Simulation summary

Crystal & Symmetry & System & Functional & Remark & Result \\
\hline
Zn2TeSe & I-42d & Ni substituting for Zn (NiZn) & r²SCAN+rVV10 with HSE06 band edges & - & zero-phonon line for hole capture in charge state -1 1.42 eV; Franck–Condon shift for hole capture at charge -1 0.16 eV; mean phonon energy of the q → q + 1 hole-capture transition with q = -1 20 meV; lower limit on the Huang–Rhys factor for hole capture by a center of charge -1 8.2; classical barrier for nonradiative hole capture in charge state -1 2.44 eV; PL peak position for radiative hole capture by the -1 charge state 1.26 eV \\
Sn5(BF4)F9 & P21/c & Be substituting for B (BeB) & r²SCAN+rVV10 with HSE06 band edges & - & ZPL energy for electron capture by the 0 charge state 3.21 eV; Franck–Condon shift for electron capture at charge 0 1.67 eV; avg. phonon energy (e⁻ capture at q = 0) 50 meV; Huang–Rhys factor (lower bound) for electron capture in the 0 charge state 33.5; classical CC-diagram barrier to nonradiative electron trapping by a defect of charge 0 0.35 eV; luminescence band maximum for radiative capture of an electron by the defect with charge 0 1.53 eV \\
gallium oxide & Pbcn & Cr substituting for Ga (CrGa) & r²SCAN with HSE06 band edges & - & ZPL energy for electron capture by the +1 charge state 2.39 eV; Franck–Condon shift for electron capture at charge +1 0.97 eV; avg. phonon energy (e⁻ capture at q = +1) 76 meV; Huang–Rhys factor (lower bound) for electron capture in the +1 charge state 12.8; classical CC-diagram barrier to nonradiative electron trapping by a defect of charge +1 0.52 eV; luminescence band maximum for radiative capture of an electron by the defect with charge +1 1.42 eV \\
CdGaSbS & R3m & O on Sb's site & r²SCAN+rVV10 with HSE06 band edges & - & zero-phonon line for hole capture in charge state -1 0.62 eV; Franck–Condon shift for hole capture at charge -1 0.57 eV; mean phonon energy of the q → q + 1 hole-capture transition with q = -1 19 meV; lower limit on the Huang–Rhys factor for hole capture by a center of charge -1 29.7; classical barrier for nonradiative hole capture in charge state -1 0.00 eV \\
NbO(AsO4) & P4/n & Ti on Nb's site & r²SCAN with HSE06 band edges & further charges may be stable & ZPL energy for electron capture by the 0 charge state 3.35 eV; Franck–Condon shift for electron capture at charge 0 1.56 eV; avg. phonon energy (e⁻ capture at q = 0) 61 meV; Huang–Rhys factor (lower bound) for electron capture in the 0 charge state 25.5; classical CC-diagram barrier to nonradiative electron trapping by a defect of charge 0 0.52 eV; luminescence band maximum for radiative capture of an electron by the defect with charge 0 1.79 eV \\
thulium oxyiodide & P4/nmm & H interstitial (H_{i}) & r²SCAN+rVV10 with HSE06 band edges & - & zero-phonon line for hole capture in charge state 0 2.27 eV; Franck–Condon shift for hole capture at charge 0 2.40 eV \\
strontium bismuth tantalate & Aea2 & vacant Bi site (VBi) & r²SCAN with HSE06 band edges & By its imaginary polar vibration the perfect crystal would distort at 0 K, and these numbers are for the undistorted form & zero-phonon line for hole capture in charge state 0 1.93 eV; classical barrier for nonradiative hole capture in charge state 0 0.11 eV \\
cotunnite hafnium oxide & - & S substituting for O (SO), site 4c at 0.48 0.25 0.84 & r²SCAN with HSE06 band edges & further charges may be stable & ZPL energy for electron capture by the +2 charge state 3.16 eV; Franck–Condon shift for electron capture at charge +2 2.70 eV; avg. phonon energy (e⁻ capture at q = +2) 43 meV; Huang–Rhys factor (lower bound) for electron capture in the +2 charge state 62.1; classical CC-diagram barrier to nonradiative electron trapping by a defect of charge +2 0.02 eV \\